compound & space group & functional & result \\
\hline
Al$_{4}$RuMo$_{2}$B$_{2}$ & Pmmm & r2SCAN meta-GGA & cell volume 222.3 Å³; number of atoms in the cell 18; volume per atom 12.35 Å³ \\
Heusler MnCo$_{2}$Si & - & MACE-MPA-0 (machine-learned potential) & conventional cell volume (16 atoms) 176.2 Å³ \\